Computed values

Within DFT (r2SCAN), RuO2 (space group P42/mnm) (-1% uniaxial strain along [001]) is found to have an out-of-plane (c-axis) ρλ product of 13.76 10⁻¹⁶ Ω m², a total energy per atom referenced to zero strain of 1.452 meV per atom and an axial stress under uniaxial loading (tensile positive) of -4.256 GPa. hcp Ti ((0001) biaxial strain, ε = -3.6%) was studied in DFT (r2SCAN), where its out-of-plane (c-axis) ρλ product equals 10.31 10⁻¹⁶ Ω m², its total energy per atom referenced to zero strain equals 32.00 meV per atom and its average in-plane normal stress (+ tensile, − compressive) equals -8.559 GPa. hcp Sn (space group P63/mmc) was studied in DFT-PBEsol, where its out-of-plane (c-axis) ρλ product equals 6.590 10⁻¹⁶ Ω m² and its relative energy ΔE (β-Sn structure = 0) equals 25.33 meV per atom. Within DFT-PBEsol, hexagonal HfB2 (under 7.5 GPa) is found to have an out-of-plane (c-axis) ρλ product of 23.22 10⁻¹⁶ Ω m². Within DFT-PBEsol, Ta2Si (space group I4/mcm, #140) (under 16 GPa) is found to have an out-of-plane (c-axis) ρλ product of 14.59 10⁻¹⁶ Ω m². Within DFT (r2SCAN), Hf2ZrC3 (space group P-3m1, #164) is found to have an out-of-plane (c-axis) ρλ product of 28.96 10⁻¹⁶ Ω m². ThCr2Si2-type BaNi2As2 was studied in DFT (r2SCAN), where its out-of-plane (c-axis) ρλ product equals 27.15 10⁻¹⁶ Ω m². SrZn5 (space group P6/mmm) was studied in DFT-PBEsol, where its out-of-plane (c-axis) ρλ product equals 10.97 10⁻¹⁶ Ω m². Within DFT-PBEsol, TaAl (space group P4/mmm, #123) is found to have an out-of-plane (c-axis) ρλ product of 9.435 10⁻¹⁶ Ω m². LaSi2Ge2 (space group P-3m1, #164) (lattice fixed to that of LaAl2Ge2) was studied in DFT (r2SCAN), where its out-of-plane (c-axis) ρλ product equals 13.18 10⁻¹⁶ Ω m². Within DFT-PBEsol, RuAgCu2 (space group P4/mmm) is found to have an out-of-plane (c-axis) ρλ product of 6.146 10⁻¹⁶ Ω m². Within DFT-PBEsol, NaCu2 (space group P6/mmm, #191) is found to have an out-of-plane (c-axis) ρλ product of 20.88 10⁻¹⁶ Ω m². Within DFT-PBE, TiRhCoAl (space group P4mm, #99) is found to have an out-of-plane (c-axis) ρλ product of 37.92 10⁻¹⁶ Ω m². TaTiMo (space group P3m1) (on the lattice of TaWMo) was studied in DFT-PBEsol, where its out-of-plane (c-axis) ρλ product equals 6.477 10⁻¹⁶ Ω m². hcp Re (space group P63/mmc) (at 5 GPa) was studied in DFT (r2SCAN), where its out-of-plane (c-axis) ρλ product equals 4.526 10⁻¹⁶ Ω m². Within DFT-PBEsol, NaCdSi (space group P4/nmm, #129) is found to have an out-of-plane (c-axis) ρλ product of 42.68 10⁻¹⁶ Ω m². hexagonal WC (space group P-6m2) (+2.4% uniaxial strain along [0001], other dimensions held) was studied in DFT-PBE, where its out-of-plane (c-axis) ρλ product equals 24.87 10⁻¹⁶ Ω m², its total energy per atom referenced to zero strain equals 17.06 meV per atom and its axial stress under uniaxial loading (tensile positive) equals 21.32 GPa. ordered Ta0.5Nb0.5N (space group P4/mmm, #123) (lattice fixed to that of TaNbC2) was studied in DFT (r2SCAN), where its out-of-plane (c-axis) ρλ product equals 5.346 10⁻¹⁶ Ω m². φ-AgIn2 (space group I4/mcm, #140) (under 2 GPa) was studied in DFT-PBEsol, where its out-of-plane (c-axis) ρλ product equals 9.579 10⁻¹⁶ Ω m². AgCu2In (space group P-6m2, #187) was studied in DFT-PBEsol, where its out-of-plane (c-axis) ρλ product equals 10.31 10⁻¹⁶ Ω m². TaMo (space group P4/mmm, #123) ((3+3) SL) was studied in DFT (r2SCAN), where its out-of-plane (c-axis) ρλ product equals 12.09 10⁻¹⁶ Ω m². Within DFT-PBEsol, CaPd5 (space group P6/mmm, #191) is found to have an out-of-plane (c-axis) ρλ product of 6.349 10⁻¹⁶ Ω m². Within DFT-PBEsol, Ta2TiC3 (space group I4/mmm, #139) is found to have an out-of-plane (c-axis) ρλ product of 8.403 10⁻¹⁶ Ω m². Within DFT-PBEsol, RuCuAl4 (space group I422, #97) is found to have an out-of-plane (c-axis) ρλ product of 16.32 10⁻¹⁶ Ω m².